Computed values

perovskite YFO; MACE-MPA-0 (machine-learned potential); unit-cell volume 235.3 Å³; number of formula units Z 4
ScTiInAl in I4/mmm, tetragonal; r2SCAN; cell volume 308.8 Å³; number of atoms in the cell 16; volume per atom 19.30 Å³
Ir2RhS8 in P-1, triclinic; PET-MAD-S 1.6 (machine-learned potential); cell volume 183.9 Å³; number of formula units Z 1
caustic potash in P21/c, monoclinic; B3LYP; volume of the unit cell (Z = 4) 177.5 Å³